Computed values

At the r²SCAN level, SrCa2B18 (space group P4/mmm) shows an E<sub>hull</sub> of 0.0 meV atom⁻¹, an E<sub>coh</sub> of 6.08 eV per atom, a DOS(E<sub>F</sub>) of 0.013 per eV per atom, a Sommerfeld constant without mass enhancement of 0.6 mJ/(mol K²) and a density of 2.80 g/cm³.
At the r²SCAN level, PdNi<sub>3</sub> (space group No. 139) shows an E<sub>hull</sub> of 48 meV atom⁻¹, an E<sub>coh</sub> of 4.47 eV per atom, a DOS(E<sub>F</sub>) of 1.25 per eV per atom, a Sommerfeld constant without mass enhancement of 11.76 mJ/(mol K²) and a density of 9.99 g/cm³.
At the r²SCAN level, Rh<sub>2</sub>Ca<sub>2</sub>B (space group No. 15) shows an E<sub>hull</sub> of 54 meV atom⁻¹, an E<sub>coh</sub> of 4.74 eV per atom, a DOS(E<sub>F</sub>) of 0.30 per eV per atom, a Sommerfeld constant without mass enhancement of 3.50 mJ/(mol K²) and a density of 5.41 g/cm³.
According to r²SCAN, ScNi4Ir (space group F-43m) has an E<sub>hull</sub> of 65 meV atom⁻¹, an E<sub>coh</sub> of 5.27 eV per atom, a DOS(E<sub>F</sub>) of 1.13 per eV per atom, a Sommerfeld constant without mass enhancement of 16.02 mJ/(mol K²), a density of 10.51 g/cm³ and a ΔH<sub>f</sub> (incl. SOC) of -0.315 eV per atom.
At the r²SCAN+U level, BaEu2NiO5 (space group Immm) shows an E<sub>hull</sub> of 0.0 meV atom⁻¹, a DOS(E<sub>F</sub>) of 0.31 per eV per atom, a Sommerfeld constant without mass enhancement of 6.57 mJ/(mol K²) and a density of 7.53 g/cm³.
At the r²SCAN level, Zn<sub>8</sub>Ir (space group No. 139) shows an E<sub>hull</sub> of 82 meV atom⁻¹, an E<sub>coh</sub> of 2.19 eV per atom, a DOS(E<sub>F</sub>) of 0.25 per eV per atom, a Sommerfeld constant without mass enhancement of 5.40 mJ/(mol K²), a density of 9.54 g/cm³ and a ΔH<sub>f</sub> (incl. SOC) of -0.086 eV per atom.
According to r²SCAN, AlAg<sub>2</sub>Sc<sub>3</sub> (space group No. 65) has an E<sub>hull</sub> of 0.0 meV atom⁻¹, an E<sub>coh</sub> of 3.91 eV per atom, a DOS(E<sub>F</sub>) of 0.72 per eV per atom, a Sommerfeld constant without mass enhancement of 10.14 mJ/(mol K²) and a density of 5.27 g/cm³.
According to r²SCAN, Fe2Pd3Pt (space group Cmmm) has an E<sub>hull</sub> of 37 meV atom⁻¹, an E<sub>coh</sub> of 4.73 eV per atom, a DOS(E<sub>F</sub>) of 0.63 per eV per atom, a Sommerfeld constant without mass enhancement of 8.94 mJ/(mol K²), a density of 12.17 g/cm³ and a ΔH<sub>f</sub> (incl. SOC) of -0.176 eV per atom.
According to r²SCAN, Al<sub>2</sub>Pt<sub>9</sub>Co (space group No. 123) has an E<sub>hull</sub> of 18 meV atom⁻¹, an E<sub>coh</sub> of 5.77 eV per atom, a DOS(E<sub>F</sub>) of 0.69 per eV per atom, a Sommerfeld constant without mass enhancement of 19.4 mJ/(mol K²), a density of 17.65 g/cm³ and a ΔH<sub>f</sub> (incl. SOC) of -0.491 eV per atom.
At the r²SCAN level, Al<sub>7</sub>Ca<sub>6</sub> (space group No. 166) shows an E<sub>hull</sub> of 94 meV atom⁻¹, an E<sub>coh</sub> of 3.11 eV per atom, a DOS(E<sub>F</sub>) of 0.54 per eV per atom, a Sommerfeld constant without mass enhancement of 16.6 mJ/(mol K²) and a density of 2.24 g/cm³.
At the r²SCAN level, Rh<sub>2</sub>NiW (space group No. 139) shows an E<sub>hull</sub> of 45 meV atom⁻¹, an E<sub>coh</sub> of 6.06 eV per atom, a DOS(E<sub>F</sub>) of 0.83 per eV per atom, a Sommerfeld constant without mass enhancement of 7.88 mJ/(mol K²), a density of 13.92 g/cm³ and a ΔH<sub>f</sub> (incl. SOC) of -0.178 eV per atom.
According to r²SCAN, V<sub>3</sub>CAs (space group No. 63) has an E<sub>hull</sub> of 23 meV atom⁻¹, an E<sub>coh</sub> of 5.50 eV per atom, a DOS(E<sub>F</sub>) of 0.66 per eV per atom, a Sommerfeld constant without mass enhancement of 7.75 mJ/(mol K²) and a density of 6.65 g/cm³.
According to r²SCAN, PdRu<sub>5</sub>Sc<sub>6</sub> (space group No. 71) has an E<sub>hull</sub> of 0.0 meV atom⁻¹, an E<sub>coh</sub> of 5.65 eV per atom, a DOS(E<sub>F</sub>) of 0.51 per eV per atom, a Sommerfeld constant without mass enhancement of 14.4 mJ/(mol K²) and a density of 7.41 g/cm³.
According to r²SCAN, Al<sub>7</sub>Cu<sub>2</sub>Y<sub>2</sub>Ca (space group No. 166) has an E<sub>hull</sub> of 0.0 meV atom⁻¹, an E<sub>coh</sub> of 4.09 eV per atom, a DOS(E<sub>F</sub>) of 0.38 per eV per atom, a Sommerfeld constant without mass enhancement of 10.7 mJ/(mol K²) and a density of 3.98 g/cm³.
According to r²SCAN+U, Fe<sub>2</sub>YO<sub>4</sub> (space group No. 12) has an E<sub>hull</sub> of 62 meV atom⁻¹, a DOS(E<sub>F</sub>) of 0.16 per eV per atom, a Sommerfeld constant without mass enhancement of 2.66 mJ/(mol K²) and a density of 4.97 g/cm³.
At the r²SCAN level, Zn<sub>4</sub>Mg<sub>6</sub>Ba (space group No. 187) shows an E<sub>hull</sub> of 9 meV atom⁻¹, an E<sub>coh</sub> of 1.80 eV per atom, a DOS(E<sub>F</sub>) of 0.39 per eV per atom, a Sommerfeld constant without mass enhancement of 10.0 mJ/(mol K²) and a density of 3.77 g/cm³.